DFT results

At the r²SCAN level, tetragonal K2BaGeO4 in I-4, No. 82 shows an E_hull of 86 meV/atom, a crystal binding energy relative to isolated atoms of 4.50 eV atom⁻¹ and a mass per unit volume of 3.68 g/cm3. At the r2SCAN+rVV10 level, tetragonal Ba2Au3ZnSb4 in P-4m2, No. 115 shows a Ba 5p PDOS per atom integrated over occupied states of 6.0, a mean energy of the filled barium 5p states measured from the Fermi level of -14.07 eV, an Au 5d PDOS per atom integrated over occupied states of 9.7, a mean energy of the filled gold 5d states measured from the Fermi level of -5.01 eV, a Zn 3d PDOS per atom integrated over occupied states of 10 and a mean energy of the filled zinc 3d states measured from the Fermi level of -7.75 eV. At the r²SCAN level, LaMg3Ni8 in R3m shows a calculated electronic band gap of 0.0 eV. According to r²SCAN, Ca2ZrO4 in Pbam (at 300 K) has a median v_g (heat carriers, lowest-κ direction) of 2.8 km s⁻¹ and a median heat-carrier lifetime in the least thermally conductive direction of 9.9 ps. At the r²SCAN level, TiAl2 in Cmmm shows a real part ε_1 of the complex permittivity for 633 nm light of 0.05 and an ε″(633 nm) of 24. According to r²SCAN, trigonal La8Ac3TlPo12 in P-3m1, No. 164 has a bulk modulus K of 47 GPa. According to r2SCAN+rVV10, trigonal KCaPrCl6 in P-31c, No. 163 has an electron effective mass m_n* (density of states) of 8.3 m₀, a 300 K effective density of conduction-band states N_C of 6e+20 cm⁻³, an energy difference between the first and second conduction bands of 0.00 eV, a m_h* of 4.0 m₀, a density of states effective mass of holes of 7.2 m₀ and a VB effective density of states at 300 K of 4.9e+20 cm⁻³. At the optB88-vdW level, tetragonal ScRu2P2 in I4/mmm, No. 139 shows a DOS within ~0.2 eV of E_F of 0.411 states/eV per atom.